Simulation summary

compound  space group  theory  bulk modulus B0 [GPa]
Y₂Sc₃Rh₂  C2/m, no. 12  r2SCAN  69
Zr₆Al₂GaN₃  C2/m, no. 12  SevenNet-0 (machine-learned potential)  139